{"formula": "NiMg2CaBa", "sg": "P4/mmm", "xc": "r2SCAN meta-GGA", "plasma frequency [eV]": 3.14, "rms Fermi velocity [×10⁵ m/s]": 4.23, "resistivity times mean free path [×10⁻¹⁶ Ω m²]": 23.3, "lowest plasma frequency [eV]": 2.97, "highest plasma frequency [eV]": 3.45, "resistivity times mean free path along best axis [×10⁻¹⁶ Ω m²]": 19.7}
{"formula": "La3B2N3", "sg": "P2/m", "xc": "r2SCAN meta-GGA", "plasma frequency [eV]": 3.47, "rms Fermi velocity [×10⁵ m/s]": 5.95, "resistivity times mean free path [×10⁻¹⁶ Ω m²]": 26.1, "lowest plasma frequency [eV]": 2.53, "highest plasma frequency [eV]": 4.24, "resistivity times mean free path along best axis [×10⁻¹⁶ Ω m²]": 19.1}
{"formula": "HfNb", "sg": "P4/nmm", "xc": "r2SCAN meta-GGA", "plasma frequency [eV]": 5.75, "rms Fermi velocity [×10⁵ m/s]": 4.26, "resistivity times mean free path [×10⁻¹⁶ Ω m²]": 6.70, "lowest plasma frequency [eV]": 4.25, "highest plasma frequency [eV]": 6.36, "resistivity times mean free path along best axis [×10⁻¹⁶ Ω m²]": 5.42}
{"formula": "Cr6O11", "sg": "P-1", "xc": "r²SCAN+U", "plasma frequency [eV]": 0.91, "rms Fermi velocity [×10⁵ m/s]": 1.02, "resistivity times mean free path [×10⁻¹⁶ Ω m²]": 66.2, "lowest plasma frequency [eV]": 0.83, "highest plasma frequency [eV]": 0.99, "resistivity times mean free path along best axis [×10⁻¹⁶ Ω m²]": 58.7}
{"formula": "Ga4Cu2NiCa", "sg": "R-3m", "xc": "r2SCAN meta-GGA", "plasma frequency [eV]": 5.67, "rms Fermi velocity [×10⁵ m/s]": 7.93, "resistivity times mean free path [×10⁻¹⁶ Ω m²]": 12.6, "lowest plasma frequency [eV]": 1.53, "highest plasma frequency [eV]": 6.86, "resistivity times mean free path along best axis [×10⁻¹⁶ Ω m²]": 8.74}
{"formula": "CuIrCa2", "sg": "Amm2", "xc": "r2SCAN meta-GGA", "plasma frequency [eV]": 2.14, "rms Fermi velocity [×10⁵ m/s]": 3.25, "resistivity times mean free path [×10⁻¹⁶ Ω m²]": 39.1, "lowest plasma frequency [eV]": 1.78, "highest plasma frequency [eV]": 2.44, "resistivity times mean free path along best axis [×10⁻¹⁶ Ω m²]": 26.3}
{"formula": "Pt3NiTe8", "sg": "C2/m", "xc": "r²SCAN+rVV10", "plasma frequency [eV]": 3.62, "rms Fermi velocity [×10⁵ m/s]": 5.85, "resistivity times mean free path [×10⁻¹⁶ Ω m²]": 24.6, "lowest plasma frequency [eV]": 3.35, "highest plasma frequency [eV]": 3.77, "resistivity times mean free path along best axis [×10⁻¹⁶ Ω m²]": 22.8}
{"formula": "W2MoB", "sg": "Cmcm", "xc": "r2SCAN meta-GGA", "plasma frequency [eV]": 4.35, "rms Fermi velocity [×10⁵ m/s]": 4.43, "resistivity times mean free path [×10⁻¹⁶ Ω m²]": 12.2, "lowest plasma frequency [eV]": 3.95, "highest plasma frequency [eV]": 5.05, "resistivity times mean free path along best axis [×10⁻¹⁶ Ω m²]": 9.22}
{"formula": "Ca2Pt4Zn3Ge", "sg": "P-4m2", "xc": "r2SCAN meta-GGA", "plasma frequency [eV]": 4.42, "rms Fermi velocity [×10⁵ m/s]": 6.42, "resistivity times mean free path [×10⁻¹⁶ Ω m²]": 16.7, "lowest plasma frequency [eV]": 3.37, "highest plasma frequency [eV]": 4.87, "resistivity times mean free path along best axis [×10⁻¹⁶ Ω m²]": 13.9}
{"formula": "LaSi3", "sg": "Cmcm", "xc": "r2SCAN meta-GGA", "plasma frequency [eV]": 4.88, "rms Fermi velocity [×10⁵ m/s]": 7.44, "resistivity times mean free path [×10⁻¹⁶ Ω m²]": 16.8, "lowest plasma frequency [eV]": 1.82, "highest plasma frequency [eV]": 6.10, "resistivity times mean free path along best axis [×10⁻¹⁶ Ω m²]": 11.6}
{"formula": "CoBaP", "sg": "Cmce", "xc": "r2SCAN meta-GGA", "plasma frequency [eV]": 1.30, "rms Fermi velocity [×10⁵ m/s]": 2.03, "resistivity times mean free path [×10⁻¹⁶ Ω m²]": 61.7, "lowest plasma frequency [eV]": 1.06, "highest plasma frequency [eV]": 1.42, "resistivity times mean free path along best axis [×10⁻¹⁶ Ω m²]": 52.9}
{"formula": "Pd4Pt7Cu", "sg": "P-3m1", "xc": "r2SCAN meta-GGA", "plasma frequency [eV]": 6.55, "rms Fermi velocity [×10⁵ m/s]": 3.89, "resistivity times mean free path [×10⁻¹⁶ Ω m²]": 5.60, "lowest plasma frequency [eV]": 4.77, "highest plasma frequency [eV]": 7.28, "resistivity times mean free path along best axis [×10⁻¹⁶ Ω m²]": 4.46}
{"formula": "Zn3V2", "sg": "I4/mmm", "xc": "r2SCAN meta-GGA", "plasma frequency [eV]": 3.64, "rms Fermi velocity [×10⁵ m/s]": 4.42, "resistivity times mean free path [×10⁻¹⁶ Ω m²]": 18.9, "lowest plasma frequency [eV]": 2.69, "highest plasma frequency [eV]": 4.04, "resistivity times mean free path along best axis [×10⁻¹⁶ Ω m²]": 16.4}
{"formula": "Bi3Pd2Ca", "sg": "Pmc21", "xc": "r²SCAN+rVV10", "plasma frequency [eV]": 2.97, "rms Fermi velocity [×10⁵ m/s]": 4.63, "resistivity times mean free path [×10⁻¹⁶ Ω m²]": 28.2, "lowest plasma frequency [eV]": 2.49, "highest plasma frequency [eV]": 3.54, "resistivity times mean free path along best axis [×10⁻¹⁶ Ω m²]": 20.9}
{"formula": "VBeCs2S4", "sg": "Fddd", "xc": "r²SCAN+rVV10", "plasma frequency [eV]": 1.15, "rms Fermi velocity [×10⁵ m/s]": 1.98, "resistivity times mean free path [×10⁻¹⁶ Ω m²]": 80.9, "lowest plasma frequency [eV]": 0.23, "highest plasma frequency [eV]": 1.96, "resistivity times mean free path along best axis [×10⁻¹⁶ Ω m²]": 28.1}
{"formula": "Zn3Mg3La", "sg": "P63/m", "xc": "r2SCAN meta-GGA", "plasma frequency [eV]": 3.48, "rms Fermi velocity [×10⁵ m/s]": 4.18, "resistivity times mean free path [×10⁻¹⁶ Ω m²]": 19.2, "lowest plasma frequency [eV]": 3.32, "highest plasma frequency [eV]": 3.77, "resistivity times mean free path along best axis [×10⁻¹⁶ Ω m²]": 15.5}
{"formula": "GaAu2Ag4", "sg": "P-1", "xc": "r2SCAN meta-GGA", "plasma frequency [eV]": 6.39, "rms Fermi velocity [×10⁵ m/s]": 9.72, "resistivity times mean free path [×10⁻¹⁶ Ω m²]": 12.3, "lowest plasma frequency [eV]": 6.17, "highest plasma frequency [eV]": 6.51, "resistivity times mean free path along best axis [×10⁻¹⁶ Ω m²]": 11.6}
{"formula": "ZrTi2Ge", "sg": "Cmcm", "xc": "r2SCAN meta-GGA", "plasma frequency [eV]": 3.13, "rms Fermi velocity [×10⁵ m/s]": 3.11, "resistivity times mean free path [×10⁻¹⁶ Ω m²]": 17.1, "lowest plasma frequency [eV]": 1.79, "highest plasma frequency [eV]": 3.76, "resistivity times mean free path along best axis [×10⁻¹⁶ Ω m²]": 11.8}
{"formula": "SrAuGa3", "sg": "I4mm", "xc": "r2SCAN meta-GGA", "plasma frequency [eV]": 5.90, "rms Fermi velocity [×10⁵ m/s]": 9.07, "resistivity times mean free path [×10⁻¹⁶ Ω m²]": 13.2, "lowest plasma frequency [eV]": 5.36, "highest plasma frequency [eV]": 6.16, "resistivity times mean free path along best axis [×10⁻¹⁶ Ω m²]": 11.7}
{"formula": "Cu3Pd2Y", "sg": "P6/mmm", "xc": "r2SCAN meta-GGA", "plasma frequency [eV]": 4.60, "rms Fermi velocity [×10⁵ m/s]": 6.32, "resistivity times mean free path [×10⁻¹⁶ Ω m²]": 16.0, "lowest plasma frequency [eV]": 4.29, "highest plasma frequency [eV]": 5.17, "resistivity times mean free path along best axis [×10⁻¹⁶ Ω m²]": 12.8}
{"formula": "Al3PdIr2Hf3", "sg": "P-62m", "xc": "r2SCAN meta-GGA", "plasma frequency [eV]": 3.53, "rms Fermi velocity [×10⁵ m/s]": 3.98, "resistivity times mean free path [×10⁻¹⁶ Ω m²]": 19.6, "lowest plasma frequency [eV]": 1.74, "highest plasma frequency [eV]": 5.60, "resistivity times mean free path along best axis [×10⁻¹⁶ Ω m²]": 8.90}
{"formula": "LiPd2Sn2", "sg": "P-3m1", "xc": "r2SCAN meta-GGA", "plasma frequency [eV]": 5.59, "rms Fermi velocity [×10⁵ m/s]": 9.41, "resistivity times mean free path [×10⁻¹⁶ Ω m²]": 15.1, "lowest plasma frequency [eV]": 5.30, "highest plasma frequency [eV]": 6.12, "resistivity times mean free path along best axis [×10⁻¹⁶ Ω m²]": 12.8}
{"formula": "MoWV2", "sg": "P4/mmm", "xc": "r2SCAN meta-GGA", "plasma frequency [eV]": 7.55, "rms Fermi velocity [×10⁵ m/s]": 6.73, "resistivity times mean free path [×10⁻¹⁶ Ω m²]": 6.42}
{"formula": "SnZr2N", "sg": "R-3m", "xc": "r2SCAN meta-GGA", "plasma frequency [eV]": 5.54, "rms Fermi velocity [×10⁵ m/s]": 6.84, "resistivity times mean free path [×10⁻¹⁶ Ω m²]": 11.7, "lowest plasma frequency [eV]": 4.20, "highest plasma frequency [eV]": 6.10, "resistivity times mean free path along best axis [×10⁻¹⁶ Ω m²]": 9.86}